First-principles data

crystal & space group & theory & result \\
\hline
Ba$_2$Pd$_4$BiSb$_3$ & P-4m2, tetragonal & r2SCAN+rVV10 & volume of the unit cell (10 atoms) 246.1 Å³ \\
YPt$_2$InAs & P4/nmm, tetragonal & PET-MAD-S 1.6 (machine-learned potential) & unit-cell volume (10 atoms) 208.1 Å³; volume per atom 20.81 Å³ \\
Nb$_2$B & R3m, rhombohedral & r2SCAN+SOC & cell volume (hexagonal axes) 256.5 Å³; number of atoms in the cell 18 \\
green phase BaTm$_2$CuO$_5$ & - & PBE & volume of the conventional unit cell (Z = 4) 487.1 Å³ \\